Calculated properties

Cs2Ca4SiAs2 (space group P-3m1) by DFT (r2SCAN) -> total magnetic moment 0.00 μB/formula unit
Zr6Pd16Ga7 (space group Fm-3m) by DFT (r2SCAN) -> total magnetic moment 0.00 μB/formula unit
LiTlIn2 (space group Fm-3m) by r2SCAN+rVV10 -> total magnetic moment 0.00 μB/formula unit
CrSi2-type WAl2 by hybrid DFT (HSE06) -> total magnetic moment 0.00 μB/formula unit
CaGaSn (space group P6_3/mmc, #194) by r2SCAN+rVV10 -> total magnetic moment 0.00 μB/formula unit
Zr2SnSb3 (space group P-4m2, #115) by DFT (r2SCAN) -> total magnetic moment 0.00 μB/formula unit
Li2SiS3 (space group Cmc21) by DFT (r2SCAN) -> total magnetic moment 0.00 μB/formula unit
YNi2ScO6 (space group R3, #146) by DFT (r2SCAN) -> total magnetic moment 2.0 μB/formula unit
Rb2CrSe3 (space group C2/m) by r2SCAN+rVV10 -> total magnetic moment 0.00 μB/formula unit
Pt2Si (space group I4/mmm) by DFT (r2SCAN) -> total magnetic moment 0.00 μB/formula unit
Ag6(TeO6)(O2) (space group P-1, #2) by r2SCAN+rVV10 -> total magnetic moment 0.00 μB/formula unit
europium thioaluminate (space group Fddd, #70) by DFT (r2SCAN) (remark: the magnetic order is undecided) -> total magnetic moment 7.0 μB/formula unit